Formula, Space group, Method, Remark, Net moment per formula unit [μB]
Pt5Au4, I4/mmm, DFT-r2SCAN, -, 0.00
1T-manganese ditelluride, -, DFT-r2SCAN, -, 3.12
monoclinic NaCrP2S7, C2, rSCAN, other calculations of this phase find no net moment, 3.00
Rb2Ni3Se4, Fmmm, r²SCAN+rVV10, -, 0.00
Ti2FePt, P4/mmm, DFT-r2SCAN, -, 0.00
Ti4Co3Cu, Pmmm, DFT-r2SCAN, doubtful, 1.73
hexagonal Ti2GeO2, P6_3/m, DFT-r2SCAN, the magnetic order is undecided, 0.3
monoclinic BaPbZrPoO6, C2/c, DFT-HSE06, -, 0.00